DFT results

According to HSE06, 2H-vanadium diselenide has a calculated band gap of 0.63 eV.

According to r²SCAN, InTiIrO₆ in P4₂nm has a largest spin moment within a sphere of 0.77 μB and a best other order less best altermagnet of -31 meV per magnetic atom.

At the HSE06 level, barium monoaluminate (BaAl₂O₄) in P6₃22 (uniaxial strain ∥ [1-100]: +0.75%) (remark: without LO-TO splitting) shows a top optical phonon of 976 cm⁻¹.

At the r2SCAN+rVV10 level, RbZnSb in P4/nmm shows a shear modulus of 12 GPa and a Young's modulus of 30 GPa.

At the r²SCAN level, Ag₂TiF₇ in C2/c shows a distance to the next valence band of its spin of 0.19 eV.

According to r²SCAN, TbRu₂P₂ in I4/mmm has a nearest neighbours (Ru–P) of 2.34 Å and a nearest neighbours (Tb–P) of 3.10 Å.

At the r²SCAN level, Ba₃Sb₂O₇ in I4/mmm shows a shear modulus of 55.9 GPa, a Young's modulus of 144 GPa, a Poisson ratio of 0.29, a density of 6.46 g/cm³, a hydrostatic bulk modulus of 113 GPa and a universal anisotropy index of 0.10.

According to r2SCAN with HSE06 band edges, C at the O position in kappa-aluminum oxide (Wyckoff site 4a, x = 0.02, y = 0.82, z = 0.13) has a transition level above valence band (-1/-2) of 4.42 eV and a transition level below conduction band (-1/-2) of 2.58 eV.

According to a dielectric-dependent hybrid+SOC, the KNbO₃–Ba₀.₅Pb₀.₅TiO₃ heterointerface, pseudomorphic on Ba₀.₅Pb₀.₅TiO₃(001) has a hole barrier from the first layer into the second of -0.760 eV, a calculated first layer's gap of 2.929 eV and a calculated second layer's gap of 2.553 eV.

At the r²SCAN level, CuP2O6 in C2/c shows a shear modulus of 13.4 GPa, a Young's modulus of 35.6 GPa, a Poisson ratio of 0.32, a density of 2.84 g/cm³, a hydrostatic bulk modulus of 32.1 GPa and a universal anisotropy index of 51.

According to r²SCAN, Rh₄IrPt₇ in P-3m1 has a permittivity at 633 nm (ε1) of -30 and a permittivity at 633 nm (ε2) of 26.

At the r2SCAN+rVV10 level, a hexagonal K₃Sb(0001)/cubic K₂Pt(111) stack shows a work of separation of 0.393 J/m², a shortest distance across of 3.18 Å and an interface dipole of 0.584 eV.

According to r2SCAN with HSE06 band edges, interstitial Na in NaI3O8 in P-4 (in equilibrium with the phases into which the crystal would decompose) (remark: further charges may be stable) has a formation energy with Fermi level at valence band top (charge +1) of -0.97 eV.

At the HSE06 level, Rb₂MnU₃O₁₂ in R-3m shows a calculated least direct gap of 3.15 eV and a calculated band gap with spin-orbit coupling of 2.63 eV.

At the PET-OMAD-S (machine-learned potential) level, CuGaSn in F-43m shows a volume of 18.7 Å³ per atom.

At the PBEsol0 level, Pb₆SnSSe₆ in R3m shows a volume of 27.7 Å³ per atom.

According to HSE06, Cs₂KSn₂Cl₇ in I4/mmm has a calculated band gap of 1.89 eV.

At the HSE06 level, Fr₂RbBiF₆ in Fm-3m shows a lattice constant a of 9.947 Å, a density of 5.766 g/cm³, a mean distance to the nearest neighbour of 2.558 Å and a mean distance from F to its nearest neighbour of 2.259 Å.

According to GFN1-xTB (tight binding), Bi4Te3 in R-3m has a lowest optical phonon at the zone centre (negative if imaginary) of 16.82 cm⁻¹.

According to r²SCAN, GdBi₂AuO₆ in P2/m has an energy above hull of 0.0 meV/atom, a cohesive energy of 4.58 eV/atom, a density of 9.57 g/cm³ and a formation energy with spin-orbit coupling of -1.593 eV/atom.

According to r2SCAN+rVV10, As4S3 in R3m has a net moment of 0.00 μB per atom.

According to PBEsol, Ti₆BP₂ in P-62m has a resistivity at 300 K of 23.2 μΩ cm.

According to r²SCAN, Ni₉InGa₂ in P4/mmm has a reflectance (450 nm) of 57 %, a reflectance (550 nm) of 69 %, a reflectance (633 nm) of 68 % and a reflectance (650 nm) of 68 %.

According to PBEsol, SrPb₅Te₆ in C2/m (under an applied pressure of 4.5 GPa) (remark: without LO-TO splitting) has a top optical phonon of 149 cm⁻¹.

At the r²SCAN level, Hf₂TiNi₂Pd₂As₄ in Pm shows a mean Bader charge (Hf) of 1.72 e, a mean Bader charge (Ti) of 1.43 e, a mean Bader charge (Ni) of -0.17 e, a mean Bader charge (Pd) of -0.47 e and a mean Bader charge (As) of -0.90 e.

According to r2SCAN+SOC, electrons in the conduction band of K₃VO₂(SO₄)₂ in P2₁ (remark: The electrons are so heavy that they may hop rather than move in bands, which the calculation assumes) has a highest power factor over relaxation time (300 K) of 0.30 ×10¹⁰ W/(m K² s), a highest power factor over relaxation time (600 K) of 0.39 ×10¹⁰ W/(m K² s) and a highest power factor over relaxation time (900 K) of 0.39 ×10¹⁰ W/(m K² s).

According to HSE06, Y₃RhAgPdGa₃ in P-6 has a calculated band gap of 0.00 eV.

According to rSCAN, Se substituting for S (3-fold site) in Mo4GaS8 in F-43m (12.5% Se) has a spin polarisation near the Fermi level of -34.59 % and a largest spin moment on one atom of 0.261 μB.

According to HSE06+SOC, hole carriers in BTO (BaTiO₃) in P2₁/m has a highest power factor over relaxation time (300 K) of 12 ×10¹⁰ W/(m K² s), a highest power factor over relaxation time (600 K) of 25 ×10¹⁰ W/(m K² s) and a highest power factor over relaxation time (900 K) of 32 ×10¹⁰ W/(m K² s).

At the r²SCAN level, CoPdS₂ in Pmmm shows an energy of formation of -0.35 eV per atom.

At the r2SCAN+SOC level, LiPb₂Br₄Cl in C2/m shows a valence spin splitting of 0.00 meV, a valence spin splitting coefficient α of 0.00 eV Å, a conduction spin splitting of 0.00 meV and a conduction spin splitting coefficient α of 0.00 eV Å.

According to r2SCAN+rVV10, the (100) surface of Na4Ge2Se5 in P-1 (ending in half a plane of Na over Se and Na, from the bulk band edges) has a surface ionization energy of 5.05 eV.